Computed values

r2SCAN meta-GGA run on LaPt3Al2 (P6/mmm), (10-10) surface plane, top layer LaPt, then Al finished: workfunction = 3.68 eV
r2SCAN meta-GGA run on ScZrCo2Al (Imm2), (101) surface plane, top layer a half-occupied layer of Al, then Zr finished: workfunction = 3.64 eV
r2SCAN meta-GGA run on MoNiP8 (P-31c), (0001) surface plane, top layer Ni, then P finished: workfunction = 4.37 eV
r2SCAN+rVV10 run on La2SnSe (I41/amd), (105) surface plane finished: workfunction = 3.26 eV